matlockite-type BiClO | r2SCAN+rVV10 | theoretical monolayer Eg,dir − Eg 0.76 eV | isolated-layer ionization energy IE (work function if metallic) 7.71 eV | vacuum potential step across an isolated monolayer 0.00 eV | theoretical band gap increase from bulk to freestanding monolayer 0.21 eV | areal magnetization of an isolated monolayer 0 μB per nm²